DFT results

K(110) on Si-ended Mo3Si(110) (A15 structure)
functional: r2SCAN+rVV10
work of separation: 1.11 J/m²
work of adhesion (at most twice the metal's surface energy): 0.26 J/m²
contact angle: 0 degrees
spacing: 2.38 Å

Cu₂HgSiSeTe₃ [Cm, no. 8], under uniaxial strain of -3.6% in the [100] direction
functional: PET-OMAD-S (machine-learned potential)
lowest optical phonon at the zone centre (negative if imaginary): 34.73 cm⁻¹

LaCoSb2 [P4/nmm]
functional: PBEsol
volume: 23.4 Å³ per atom

C₁₃H₈AgF₃N₂O₃S₂ [P1̄, no. 2], vacant hydrogen site (Va_H), 2i position, fractional coordinates 0.47, 0.64, 0.51
functional: HSE06
transition level above valence band (+1/0): 0.28 eV
transition level below conduction band (+1/0): 3.13 eV
transition level above valence band (0/-1): 2.36 eV
transition level below conduction band (0/-1): 1.05 eV